{"formula": "Zn(NH3)2(NH2)Br", "sg": "P2_1/c", "xc": "r2SCAN+rVV10", "cell volume (Z = 4) [Å³]": 541.3}
{"formula": "Fe2Ni3Zn intermetallic", "sg": "P4/mmm", "xc": "DFT (PBEsol)", "cell volume [Å³]": 132.1, "number of atoms in the cell": 12, "volume per atom [Å³]": 11.01}